PdSe2 [P21/c, monoclinic], point defect As_{Se}
functional: hybrid DFT (HSE06)
trap level Et − Ev (+/0): 0.07 eV
trap depth Ec − Et (+/0): 0.97 eV
trap level Et − Ev (0/−): 0.41 eV
trap depth Ec − Et (0/−): 0.62 eV

Ba2PdSn2 [C2/m, monoclinic]
functional: DFT (r2SCAN)
single-crystal elastic constant C44: 14.7 GPa
single-crystal elastic constant C55: 8.0 GPa
single-crystal elastic constant C66: 13.0 GPa
single-crystal elastic constant C15: 0.9 GPa
single-crystal elastic constant C25: 1.1 GPa
single-crystal elastic constant C35: -4.6 GPa

Al4SiGeS10 [P1, triclinic]
functional: DFT (r2SCAN)
theoretical electronic band gap: 2.45 eV

Co (0001)/Si-terminated RuSi (111) interface
functional: r²SCAN+rVV10
remark: this method failed its lab check
work of separation W_sep: 3.59 J m-2
adhesion work (no more than twice the surface energy of the metal): 3.59 J m-2
angle of contact: 66 deg

TiRhZn2 [Pmmn, orthorhombic]
functional: DFT (r2SCAN)
reflectivity at 450 nm: 52 %
reflectivity at 550 nm: 53 %
reflectivity at 633 nm: 56 %
reflectivity at 650 nm: 58 %

LiTl4Np3Te8 [R-3m]
functional: r²SCAN+rVV10
mean net atomic charge of Li from Bader analysis: 0.91 e
mean net atomic charge of Tl from Bader analysis: 0.48 e
mean net atomic charge of Np from Bader analysis: 1.64 e
mean net atomic charge of Te from Bader analysis: -0.97 e

Pd3Zn2 [P4/mmm, tetragonal]
functional: DFT (r2SCAN)
DOS at the Fermi level: 0.28 per eV per atom

Mg6Pd3Sn [P-3m1, trigonal]
functional: DFT (r2SCAN)
bulk elastic modulus: 66 GPa

ScKS2 [R-3m, rhombohedral]
functional: PET-MAD-S 1.6+D3(BJ) (machine-learned potential)
formation energy per atom: -2.16 eV/atom

CsCrGe2Br8 [P-3, trigonal]
functional: hybrid DFT (HSE06)
size of the largest magnetic moment inside any chromium atomic sphere: 2.91 μ_B

AgCdAlTe3 [I-42d], (110) surface
functional: r²SCAN+rVV10
surface ionization energy: 5.60 eV

A-site-ordered perovskite YMn3Al4O12, point defect V_{Mn}^{0}, under manganese-rich conditions
functional: r²SCAN+U
net magnetic moment change Δμ: 5 μ_B